First-principles data

Q: What does r2SCAN give for triclinic Ag2Nb4O7(SeO3)4 [P-1, #2]?
A: The energy above the convex hull is 0.0 meV atom⁻¹, the cohesion energy is 5.06 eV per atom and the ρ_calc is 4.77 g/cm^3.

Q: What does r2SCAN+rVV10 give for triclinic C28H16Br4N4 [P-1, #2]?
A: The energy above the convex hull is 398 meV atom⁻¹, the cohesion energy is 5.23 eV per atom and the ρ_calc is 2.01 g/cm^3.

Task: estimate the r2SCAN result for monoclinic CsAl2P5O16 [Pc, #7].
Answer: energy above the convex hull 0.0 meV atom⁻¹, cohesion energy 5.56 eV per atom and ρ_calc 3.13 g/cm^3

Task: estimate the r2SCAN+U result for monoclinic BiMnTeO6 [P2_1/c, #14].
Answer: energy above the convex hull 0.0 meV atom⁻¹, ρ_calc 6.88 g/cm^3 and heat of formation with spin-orbit effects included -1.466 eV per atom

Q: What does r2SCAN+U+rVV10 give for trigonal LiBiMnBr6 [P-31c, #163]?
A: The energy above the convex hull is 21 meV atom⁻¹, the ρ_calc is 4.86 g/cm^3 and the heat of formation with spin-orbit effects included is -1.102 eV per atom.

Task: estimate the r2SCAN result for trigonal CaVAsO6 [P-31c, #163].
Answer: energy above the convex hull 62 meV atom⁻¹, cohesion energy 5.28 eV per atom and ρ_calc 4.14 g/cm^3

Task: estimate the r2SCAN result for CaAl2Si3O10·2H2O [Cc].
Answer: energy above the convex hull 21 meV atom⁻¹, cohesion energy 5.64 eV per atom and ρ_calc 2.24 g/cm^3

Q: What does r2SCAN give for NaAg2InF6 [P21/c]?
A: The energy above the convex hull is 0.0 meV atom⁻¹, the cohesion energy is 3.66 eV per atom and the ρ_calc is 5.50 g/cm^3.